First-principles data

[DFT (r2SCAN)] Fe2Al5 (P63/mmc): volume of the conventional unit cell = 390.0 Å³, number of atoms in the cell = 28, volume per atom = 13.93 Å³
[DFT (PBE)] SnN (Fm-3m, No. 225): volume of the conventional unit cell = 120.7 Å³, number of formula units Z = 4
[r2SCAN+rVV10] CdGaSbS (Pmn21, No. 31): volume of the conventional unit cell = 213.1 Å³, number of atoms in the cell = 8
[GFN1-xTB (tight binding)] TaSi3C4 (P3m1, No. 156): volume of the conventional unit cell (8 atoms) = 95.20 Å³, volume per atom = 11.90 Å³
[DFT (PBEsol)] AgScSnO4 (I-4): volume of the conventional unit cell (14 atoms) = 245.2 Å³
[hybrid DFT (HSE06)] Mo3Co2Ni (P-6m2, No. 187) (remark: doubtful): volume of the conventional unit cell (6 atoms) = 81.31 Å³
[DFT (r2SCAN)] GeSn5C2 (Pmm2, No. 25): volume of the conventional unit cell = 185.9 Å³, number of atoms in the cell = 8
[hybrid DFT (HSE06)] YSc2In2N5 (I4/mmm, No. 139): volume of the conventional unit cell (Z = 2) = 250.0 Å³, volume per atom = 12.50 Å³